Crystal	Symmetry	Case	Method	Remark	Result
YTi2N3	P-3m1	-	DFT (PBEsol)	-	bulk modulus B 246 GPa
LaScTe3	Pnma	-	HSE06 hybrid DFT	-	theoretical E_g^dir 1.42 eV; theoretical energy gap including spin-orbit interaction 1.13 eV; theoretical minimum direct band gap with spin-orbit coupling 1.13 eV
RbKMnF6	F-43m	spins parallel	r2SCAN meta-GGA	-	net magnetic moment μ 0.33 μ_B/atom
MgPd2Sn2	Pmmn	-	r2SCAN meta-GGA	-	V_zz at the Mg nucleus -0.94 ×10²¹ V/m²; (V_xx − V_yy)/V_zz at the Mg site 0.81; abs(C_Q) for Mg 4.51 MHz; highest NQR transition frequency for Mg 1.23 MHz
SrPtAl11	C2/m	-	r2SCAN meta-GGA	-	formation energy per atom -0.25 eV/atom
Nb2Pd9Au	P4/mmm	-	r2SCAN meta-GGA	-	plasma energy ħω_p 2.97 eV; Fermi-surface rms average of v_F 4.67 ×10⁵ m/s; figure of merit ρ_0λ 29.4 ×10⁻¹⁶ Ω m²; ω_p,min 2.03 eV; highest plasma frequency ω_p in any direction 3.34 eV; ρλ product along the best axis 23.2 ×10⁻¹⁶ Ω m²
V2CrNi9	P4/mmm	-	r2SCAN meta-GGA	-	perceptual lightness L* 86; a* value 0.00; CIELAB yellow-blue coordinate b* -1; chroma C* 1
ilmenite-type ZnTiO3	-	hole transport	r²SCAN + SOC	-	maximum PF/τ at 300 K 44 ×10¹⁰ W/(m K² s); maximum PF/τ at 600 K 65 ×10¹⁰ W/(m K² s); maximum PF/τ at 900 K 67 ×10¹⁰ W/(m K² s)
NbSi3C4	R3m	-	PET-OMAD-S (machine-learned potential)	doubtful: the cell is unstable against strain in DFT	bulk modulus B 204 GPa
RhBiSe	P213	-	HSE06 hybrid DFT	-	absorption edge at α = 10 μm⁻¹ 1.402 eV; spectral reflectance at 589 nm 49.59 %; real part of the complex refractive index at 589 nm 4.541; extinction coefficient κ (λ = 589 nm) 2.308; real part of the complex refractive index at 193 nm 1.238; extinction coefficient κ (λ = 193 nm) 1.998
NiCu2Al3	Cmmm	-	r2SCAN meta-GGA	-	imaginary part of the interband dielectric function at 3 eV 14; imaginary part of the interband dielectric function at 5 eV 8.6
ScZn3InO6	R3m	at 2 GPa	DFT-LDA	-	theoretical E_g^dir 1.375 eV
Sr3Ni4In2	C2/m	-	r2SCAN meta-GGA	-	mean Sr Bader volume 20.8 Å³; mean Ni Bader volume 21.5 Å³; mean In Bader volume 27.7 Å³
AuVO4	Cc	-	r²SCAN+rVV10	-	NN V–O separation 1.70 Å; NN Au–O separation 1.97 Å
chalcopyrite BeSiP2	-	-	LAK	-	theoretical E_g^dir 1.92 eV
Zr3RhAl3Si2	P-62m	-	r2SCAN meta-GGA	-	unscreened Drude plasma energy 2.64 eV; lowest bare plasma energy over all polarisations 1.85 eV; lowest plasmon frequency 17.63 eV; percentage of solar radiation absorbed by an opaque slab 46 %; daylight transmittance of a 10 nm film 23 %; hyperbolic window width 0.00 eV